## Ti₃Zn₂Al in P4/mmm, No. 123
r²SCAN results
formation energy relative to the convex hull: 1 meV per atom
cohesive energy per atom: 3.76 eV per atom
total DOS at the Fermi energy: 0.40 per eV per atom
Sommerfeld parameter γ from the bare DOS at EF: 5.64 mJ/(mol K²)
D_calc: 5.34 g/cc

## ScPdCuAu in F-43m
r²SCAN results
formation energy relative to the convex hull: 121 meV per atom
cohesive energy per atom: 4.43 eV per atom
total DOS at the Fermi energy: 0.47 per eV per atom
Sommerfeld parameter γ from the bare DOS at EF: 4.40 mJ/(mol K²)
D_calc: 10.64 g/cc
ΔHf (incl. SOC): -0.582 eV per atom

## YSc₆S₈ in Fm-3m, No. 225
r²SCAN results
formation energy relative to the convex hull: 28 meV per atom
cohesive energy per atom: 5.64 eV per atom
total DOS at the Fermi energy: 0.38 per eV per atom
Sommerfeld parameter γ from the bare DOS at EF: 13.3 mJ/(mol K²)
D_calc: 3.57 g/cc

## Ba₄In₅Bi₆ in Cmc2₁, No. 36
r2SCAN+rVV10 results
formation energy relative to the convex hull: 61 meV per atom
cohesive energy per atom: 3.11 eV per atom
total DOS at the Fermi energy: 0.33 per eV per atom
Sommerfeld parameter γ from the bare DOS at EF: 11.9 mJ/(mol K²)
D_calc: 7.21 g/cc
ΔHf (incl. SOC): -0.607 eV per atom